DFT results

Within r²SCAN, delafossite InAgO2 is found to have a formation energy per atom of -1.24 eV/atom. Within r²SCAN+rVV10 with HSE06 band edges, a Sn vacancy (V_Sn) in SnCuLa3Se7 (No. 173) (remark: further charges may be stable) is found to have an unpaired-spin count for q = +1 of 1, an unpaired-spin count for q = 0 of 0.00, an unpaired-spin count for q = -2 of 0.00 and an unpaired-spin count for q = -4 of 0.00. Within r²SCAN, Ir6SrGe3Si (No. 187) is found to have an interband contribution to ε2 at 0.5 eV of 47, an interband contribution to ε2 at 0.75 eV of 29, an interband contribution to ε2 at 1 eV of 26, an interband contribution to ε2 at 1.25 eV of 31, an interband contribution to ε2 at 1.5 eV of 22 and an interband contribution to ε2 at 2 eV of 21. monolayer GaTe on RuO2(110) was studied in r²SCAN+rVV10, where its unrelaxed separation energy per unit area equals 0.422 J/m^2, its interfacial spacing equals 2.36 angstrom, its contact work function equals 5.47 eV and its ΔE_vac on adding the sheet equals -0.573 eV. Within r²SCAN, Cu2Mg2Ca3P4 (No. 164) is found to have an E_above_hull of 16 meV per atom, an E_coh of 3.87 eV/atom and a mass per unit volume of 3.22 g/cc. Ti7CN6 (No. 12) was studied in HSE06, where its electronic DOS in a window of about ±0.4 eV centered on the Fermi energy equals 0.317 states/eV per atom. Within r²SCAN, WPaPbO6 (No. 163) is found to have an E_above_hull of 150 meV per atom, an E_coh of 6.37 eV/atom, a mass per unit volume of 8.47 g/cc and a ΔEf with SOC of -2.532 eV/atom. Within PBEsol, Pd2AlSi (P21/c) is found to have a V/N of 14.8 Å3/atom. Within r²SCAN, Zn4Cu3Pd (No. 139) is found to have a mean Bader charge on palladium atoms of -0.60 e, a mean Bader charge on copper atoms of -0.12 e and a mean Bader charge on zinc atoms of 0.24 e. Within r²SCAN, CuKRb2O2 (No. 58) is found to have a me* of 0.78 m_e. Au2NpRbSb2 (No. 164) was studied in r²SCAN+rVV10, where its local magnetic moment on Np equals 3.85 μB. Ba3AgPb3 (C2/m) was studied in r²SCAN, where its formation energy per atom equals -0.66 eV/atom.